With r²SCAN, we obtain for BaSrCa2Cu in P4/mmm an interband ε2 (0.5 eV) of 37, an interband ε2 (0.75 eV) of 36, an interband ε2 (1 eV) of 28, an interband ε2 (1.25 eV) of 18, an interband ε2 (1.5 eV) of 12 and an interband ε2 (2 eV) of 7.1.
Calculations on CaRhGaGe2 in I-4m2, no. 119 with r²SCAN yield an interband ε2 (3 eV) of 13 and an interband ε2 (5 eV) of 9.3.
Calculations on Y6RhGa2 in P-62m with r²SCAN yield an interband ε2 (3 eV) of 13 and an interband ε2 (5 eV) of 6.9.
With r2SCAN+rVV10, we obtain for MgBi2 in C2/m, no. 12 an interband ε2 (0.5 eV) of 57, an interband ε2 (0.75 eV) of 47, an interband ε2 (1 eV) of 37, an interband ε2 (1.25 eV) of 29, an interband ε2 (1.5 eV) of 19 and an interband ε2 (2 eV) of 15.
Calculations on Y6As5 in C2/m, no. 12 with r2SCAN+rVV10 yield an interband ε2 (0.5 eV) of 15, an interband ε2 (0.75 eV) of 13, an interband ε2 (1 eV) of 11, an interband ε2 (1.25 eV) of 6.8, an interband ε2 (1.5 eV) of 5.2 and an interband ε2 (2 eV) of 9.0.
Calculations on LaCuAl2Si in I4mm, no. 107 with r²SCAN yield an interband ε2 (0.5 eV) of 90, an interband ε2 (0.75 eV) of 42, an interband ε2 (1 eV) of 36, an interband ε2 (1.25 eV) of 36, an interband ε2 (1.5 eV) of 25 and an interband ε2 (2 eV) of 20.
Calculations on Sn4SbP2 in R-3m, no. 166 with r2SCAN+rVV10 yield an interband ε2 (3 eV) of 11 and an interband ε2 (5 eV) of 5.1.
With r²SCAN, we obtain for Mn3ZnC in Pm-3m, no. 221 an interband ε2 (0.5 eV) of 12, an interband ε2 (0.75 eV) of 19, an interband ε2 (1 eV) of 20, an interband ε2 (1.25 eV) of 18, an interband ε2 (1.5 eV) of 17 and an interband ε2 (2 eV) of 16.
Calculations on Sc6Zn5 in Immm, no. 71 with r²SCAN yield an interband ε2 (0.5 eV) of 63, an interband ε2 (0.75 eV) of 33, an interband ε2 (1 eV) of 23, an interband ε2 (1.25 eV) of 18, an interband ε2 (1.5 eV) of 17 and an interband ε2 (2 eV) of 13.
Calculations on MgIn2 in P2/m, no. 10 with r²SCAN yield an interband ε2 (3 eV) of 4.9 and an interband ε2 (5 eV) of 1.0.
Calculations on CaLaIrGa in Amm2 with r²SCAN yield an interband ε2 (3 eV) of 11 and an interband ε2 (5 eV) of 4.6.
With r²SCAN, we obtain for SrAg4Zn2 in I4/mmm, no. 139 an interband ε2 (3 eV) of 5.1 and an interband ε2 (5 eV) of 4.2.